First-principles data

formula, space group, functional, result
MnCoZn4, No. 12, r2SCAN, main component Vzz of the EFG tensor at Mn -5.76 ×10²¹ V/m²; η of the EFG at Mn 0.15; magnitude of CQ(Mn) 46.0 MHz; max. NQR freq. (Mn) 13.7 MHz; main component Vzz of the EFG tensor at Co 1.61 ×10²¹ V/m²; η of the EFG at Co 0.47
Ta3WCr8, No. 156, r2SCAN, main component Vzz of the EFG tensor at W 0.48 ×10²¹ V/m²; η of the EFG at W 0.00
Ca6P2NBr3, No. 12, r²SCAN+rVV10, main component Vzz of the EFG tensor at P 1.29 ×10²¹ V/m²; η of the EFG at P 0.02; main component Vzz of the EFG tensor at N 1.19 ×10²¹ V/m²; η of the EFG at N 0.00; magnitude of CQ(N) 0.591 MHz; max. NQR freq. (N) 0.443 MHz
Co3Rh2Ga8, Cmmm, r2SCAN, main component Vzz of the EFG tensor at Rh -4.04 ×10²¹ V/m²; η of the EFG at Rh 0.09